First-principles data

## CaMgO2 in No. 59
derived from r2SCAN and from AFQMC on cohesion (with the RPA's size correction) results
volumetric cohesive energy E_coh/V from auxiliary-field QMC: 0.454 eV/Å³